N12 predicts that triclinic Hf$_2$ZrSnS$_8$ (space group #1) (ordered, space group P1) (remark: doubtful: it includes the strain energy of another functional's geometry) has an energy per atom referenced to the C2/m atomic arrangement of 1.066 meV/atom.